Calculated properties

C$_5$H$_6$ClN$_3$O (Pnma, no. 62) / r2SCAN+rVV10 / N 2p orbital occupancy per atom: 3.6 / occupied N 2p band center relative to the valence band maximum: -2.91 eV / Cl 3p orbital occupancy per atom: 5.0 / occupied Cl 3p band center relative to the valence band maximum: -2.22 eV
K3Tb2ErO6 (C2/m) / DFT-r2SCAN / K 3p orbital occupancy per atom: 6.0 / occupied K 3p band center relative to the valence band maximum: -12.21 eV / Tb 5d orbital occupancy per atom: 1.3 / occupied Tb 5d band center relative to the valence band maximum: -1.63 eV / Er 5d orbital occupancy per atom: 1.2 / occupied Er 5d band center relative to the valence band maximum: -1.61 eV
C$_6$H$_{10}$ClNO (C2/c, no. 15) / r2SCAN+rVV10 / N 2p orbital occupancy per atom: 3.9 / occupied N 2p band center relative to the valence band maximum: -4.83 eV / Cl 3p orbital occupancy per atom: 5.2 / occupied Cl 3p band center relative to the valence band maximum: -2.23 eV
La$_2$MnGe$_4$ (Amm2, no. 38) / DFT-r2SCAN / La 5d orbital occupancy per atom: 2.1 / band center ε_5d − E$_F$ of occupied La states: -2.45 eV / La 4f orbital occupancy per atom: 0.2 / band center ε_4f − E$_F$ of occupied La states: -1.53 eV / Mn 3d orbital occupancy per atom: 5.6 / band center ε_3d − E$_F$ of occupied Mn states: -3.01 eV
MoCrP$_2$ (P6$_3$/mmc, no. 194) / DFT-r2SCAN / Mo 4d orbital occupancy per atom: 5.4 / band center ε_4d − E$_F$ of occupied Mo states: -3.49 eV / Cr 3d orbital occupancy per atom: 5.1 / band center ε_3d − E$_F$ of occupied Cr states: -2.60 eV / P 3p orbital occupancy per atom: 3.6 / band center ε_3p − E$_F$ of occupied P states: -4.55 eV
BaSrRh2Si2 (No. 99) / r2SCAN+rVV10 / Ba 5p orbital occupancy per atom: 6.0 / band center ε_5p − E$_F$ of occupied Ba states: -13.90 eV / Rh 4d orbital occupancy per atom: 8.5 / band center ε_4d − E$_F$ of occupied Rh states: -3.25 eV / Si 3p orbital occupancy per atom: 3.1 / band center ε_3p − E$_F$ of occupied Si states: -3.07 eV
La$_5$RhZn$_4$ (P4/mmm, no. 123) / DFT-r2SCAN / La 5d orbital occupancy per atom: 2.5 / band center ε_5d − E$_F$ of occupied La states: -1.72 eV / La 4f orbital occupancy per atom: 0.2 / band center ε_4f − E$_F$ of occupied La states: -1.17 eV / Rh 4d orbital occupancy per atom: 8.4 / band center ε_4d − E$_F$ of occupied Rh states: -2.21 eV
Co4Ir3 (P-1) / DFT-r2SCAN / Co 3d orbital occupancy per atom: 7.6 / band center ε_3d − E$_F$ of occupied Co states: -3.01 eV / Ir 5d orbital occupancy per atom: 8.1 / band center ε_5d − E$_F$ of occupied Ir states: -3.40 eV
Pd$_2$PtSn$_4$ (C2/m, no. 12) / DFT-r2SCAN / Pd 4d orbital occupancy per atom: 9.3 / band center ε_4d − E$_F$ of occupied Pd states: -3.58 eV / Pt 5d orbital occupancy per atom: 9.0 / band center ε_5d − E$_F$ of occupied Pt states: -3.80 eV / Sn 5s orbital occupancy per atom: 1.5 / band center ε_5s − E$_F$ of occupied Sn states: -7.36 eV
C$_{14}$H$_{15}$NO (P$\bar{1}$, no. 2) / r2SCAN+rVV10 / N 2p orbital occupancy per atom: 3.6 / occupied N 2p band center relative to the valence band maximum: -5.30 eV
Ag$_5$ZnGa$_8$ (I$\bar{4}$, no. 82) / DFT-r2SCAN / Ga 4p orbital occupancy per atom: 2.2 / band center ε_4p − E$_F$ of occupied Ga states: -3.75 eV
(NH$_4$)$_2$Mg$_3$(HPO$_4$)$_4$·8H$_2$O (P$\bar{1}$, no. 2) / r2SCAN+rVV10 / N 2p orbital occupancy per atom: 4.2 / occupied N 2p band center relative to the valence band maximum: -6.68 eV / H 1s orbital occupancy per atom: 0.4 / occupied H 1s band center relative to the valence band maximum: -6.76 eV / P 3p orbital occupancy per atom: 1.1 / occupied P 3p band center relative to the valence band maximum: -4.69 eV
Rb$_2$NaFeO$_3$ (Cmme, no. 67) / r2SCAN+U / Rb 4p orbital occupancy per atom: 5.9 / occupied Rb 4p band center relative to the valence band maximum: -10.30 eV / Fe 3d orbital occupancy per atom: 5.8 / occupied Fe 3d band center relative to the valence band maximum: -4.59 eV / O 2p orbital occupancy per atom: 5.3 / occupied O 2p band center relative to the valence band maximum: -1.53 eV
BaIrGa$_4$ (Pmma, no. 51) / DFT-r2SCAN / Ga 4p orbital occupancy per atom: 2.2 / band center ε_4p − E$_F$ of occupied Ga states: -3.31 eV
C$_8$H$_5$Br$_2$NO$_4$ (P2$_1$/c, no. 14) / r2SCAN+rVV10 / N 2p orbital occupancy per atom: 1.9 / occupied N 2p band center relative to the valence band maximum: -7.93 eV / Br 4p orbital occupancy per atom: 5.0 / occupied Br 4p band center relative to the valence band maximum: -2.09 eV
SmMoO$_4$F (P2$_1$/c, no. 14) / DFT-r2SCAN / Sm 5d orbital occupancy per atom: 1.0 / occupied Sm 5d band center relative to the valence band maximum: -2.81 eV / Mo 4d orbital occupancy per atom: 3.4 / occupied Mo 4d band center relative to the valence band maximum: -3.55 eV / O 2p orbital occupancy per atom: 4.7 / occupied O 2p band center relative to the valence band maximum: -1.81 eV
Ta5Nb6Rh (Cmmm) / DFT-r2SCAN / Ta 5d orbital occupancy per atom: 4.0 / band center ε_5d − E$_F$ of occupied Ta states: -1.73 eV / Nb 4d orbital occupancy per atom: 4.3 / band center ε_4d − E$_F$ of occupied Nb states: -1.89 eV / Rh 4d orbital occupancy per atom: 8.1 / band center ε_4d − E$_F$ of occupied Rh states: -3.15 eV
Hf$_2$TiNiIr$_2$Al$_3$ (Amm2, no. 38) / DFT-r2SCAN / Hf 5d orbital occupancy per atom: 3.1 / band center ε_5d − E$_F$ of occupied Hf states: -2.93 eV / Ti 3d orbital occupancy per atom: 2.8 / band center ε_3d − E$_F$ of occupied Ti states: -2.19 eV / Ni 3d orbital occupancy per atom: 8.9 / band center ε_3d − E$_F$ of occupied Ni states: -2.29 eV
C$_9$H$_{22}$ClNO$_6$ (P$\bar{1}$, no. 2) / r2SCAN+rVV10 / C 2p orbital occupancy per atom: 2.8 / occupied C 2p band center relative to the valence band maximum: -4.91 eV / H 1s orbital occupancy per atom: 0.6 / occupied H 1s band center relative to the valence band maximum: -5.24 eV / O 2p orbital occupancy per atom: 4.8 / occupied O 2p band center relative to the valence band maximum: -3.31 eV
Ga$_6$Al (P4/mmm, no. 123) / DFT-r2SCAN / Ga 4s orbital occupancy per atom: 1.2 / band center ε_4s − E$_F$ of occupied Ga states: -5.64 eV / Ga 4p orbital occupancy per atom: 1.9 / band center ε_4p − E$_F$ of occupied Ga states: -4.31 eV / Al 3p orbital occupancy per atom: 1.8 / band center ε_3p − E$_F$ of occupied Al states: -4.91 eV
LaY$_2$P$_3$ (Immm, no. 71) / DFT-r2SCAN / La 5d orbital occupancy per atom: 2.0 / La 4f orbital occupancy per atom: 0.2 / band center ε_4f − E$_F$ of occupied La states: -1.42 eV / Y 4d orbital occupancy per atom: 1.9 / P 3p orbital occupancy per atom: 4.0 / band center ε_3p − E$_F$ of occupied P states: -1.92 eV
K$_2$MoO$_3$(C$_2$O$_4$)·H$_2$O (P2$_1$/c, no. 14) / r2SCAN+U+rVV10 / C 2p orbital occupancy per atom: 1.9 / occupied C 2p band center relative to the valence band maximum: -6.07 eV / O 2p orbital occupancy per atom: 4.8 / occupied O 2p band center relative to the valence band maximum: -2.64 eV
Zr$_5$Bi$_3$P (P6$_3$/mcm, no. 193) / DFT-r2SCAN / P 3p orbital occupancy per atom: 3.7 / band center ε_3p − E$_F$ of occupied P states: -4.24 eV
Cs$_3$Cu$_2$CdBr$_9$ (P$\bar{3}$m1, no. 164) / r2SCAN+U+rVV10 / Br 4p orbital occupancy per atom: 5.6 / band center ε_4p − E$_F$ of occupied Br states: -1.77 eV